DFT-r2SCAN predicts that NbRhPt₄ (Cmmm, No. 65) has a logarithmic volume derivative of the magnetic moment of 10.1 and a K of 261 GPa.
DFT-r2SCAN gives Ti3V2Zn (P4/mmm) a logarithmic volume derivative of the magnetic moment of 1.10 and a K of 121 GPa.
DFT-r2SCAN gives Ni₂Pt (I4₁/amd, No. 141) a logarithmic volume derivative of the magnetic moment of 0.63 and a K of 228 GPa.
DFT-r2SCAN gives LaAgCu2F8 (I-4) a logarithmic volume derivative of the magnetic moment of -0.14 and a K of 38.2 GPa.
DFT-r2SCAN predicts that Sc6AgIn5 (Cmmm) has a logarithmic volume derivative of the magnetic moment of 0.70 and a K of 73.1 GPa.
DFT-r2SCAN gives MgCrSe2 (P4/mmm) a logarithmic volume derivative of the magnetic moment of 0.22 and a K of 73.6 GPa.
DFT-r2SCAN predicts that Mn₂Ni₉Zn (P4/mmm, No. 123) has a logarithmic volume derivative of the magnetic moment of 0.67 and a K of 189 GPa.
DFT-r2SCAN predicts that Fe₂Pd₇ (Fmmm, No. 69) has a logarithmic volume derivative of the magnetic moment of 0.06 and a K of 179 GPa.
DFT-r2SCAN gives SrAgCu₂F₈ (I-4, No. 82) a logarithmic volume derivative of the magnetic moment of 1.16 and a K of 45.0 GPa.
DFT-r2SCAN gives V₆Ga₂P (P-62m, No. 189) a logarithmic volume derivative of the magnetic moment of 8.20 and a K of 109 GPa.
DFT-r2SCAN gives V₂WAl (Ama2, No. 40) a logarithmic volume derivative of the magnetic moment of 3.16 and a K of 196 GPa.
DFT-r2SCAN gives TaMnIrZn (I-4m2) a logarithmic volume derivative of the magnetic moment of 0.75 and a K of 194 GPa.
DFT-r2SCAN predicts that Ti₈MoBi₂ (C2/m, No. 12) has a logarithmic volume derivative of the magnetic moment of 3.23 and a K of 96.8 GPa.
DFT-r2SCAN gives LaCrAsO (P4/nmm, No. 129) a logarithmic volume derivative of the magnetic moment of 0.56 and a K of 77.5 GPa.
DFT-r2SCAN predicts that Mn₃Ta₂S₈ (Pbam, No. 55) has a logarithmic volume derivative of the magnetic moment of 0.29 and a K of 23.8 GPa.
DFT-r2SCAN predicts that Ti₃Zn₂Al (P4/mmm, No. 123) has a logarithmic volume derivative of the magnetic moment of 1.11 and a K of 115 GPa.
DFT-r2SCAN gives Hf₂NiCu₃ (P4mm, No. 99) a logarithmic volume derivative of the magnetic moment of 0.00 and a K of 155 GPa.
DFT-r2SCAN predicts that VCo₃ (Pm-3m, No. 221) has a logarithmic volume derivative of the magnetic moment of 2.23 and a K of 222 GPa.
DFT-r2SCAN gives Ti₆CuSn₂ (P-62m, No. 189) a logarithmic volume derivative of the magnetic moment of 4.05 and a K of 111 GPa.
DFT-r2SCAN gives TaMnNi₆ (P4/mmm, No. 123) a logarithmic volume derivative of the magnetic moment of 1.01 and a K of 209 GPa.
DFT-r2SCAN predicts that Co₂Pt (I4₁/amd, No. 141) has a logarithmic volume derivative of the magnetic moment of 0.31 and a K of 223 GPa.
DFT-r2SCAN predicts that ScCo₄In (F-43m, No. 216) has a logarithmic volume derivative of the magnetic moment of 0.97 and a K of 139 GPa.
DFT-r2SCAN gives Y3C (R-3m) a logarithmic volume derivative of the magnetic moment of 0.89 and a K of 51.5 GPa.
DFT-r2SCAN gives VCoIrZn (F-43m, No. 216) a logarithmic volume derivative of the magnetic moment of 1.12 and a K of 224 GPa.